First-principles data

formula; space group; functional; result
K3OI; Pm-3m; revTPSS; "unit-cell volume 153.3 Å³; number of formula units Z 1"
Li2ZnAl; Fm-3m; r2SCAN; unit-cell volume (Z = 4) 233.9 Å³
Li2CuSb; F-43m; PBEsol; unit-cell volume (Z = 4) 243.7 Å³
olivine-type LiMgAsO4; -; r2SCAN+U; unit-cell volume (28 atoms) 301.6 Å³
In2Ga3P4As; Cm; r2SCAN; "unit-cell volume 455.7 Å³; number of formula units Z 2; volume per atom 22.78 Å³"
Sn17Te7S24Cl20; P1; r2SCAN+rVV10; "unit-cell volume 1908 Å³; number of formula units Z 1"
Sr2GeS4; Fddd; HSE06; "unit-cell volume (Z = 8) 1566 Å³; volume per atom 27.96 Å³"
HfNb2Mo8; C2/m; MACE-MPA-0 (machine-learned potential); "unit-cell volume 364.8 Å³; number of atoms in the cell 22"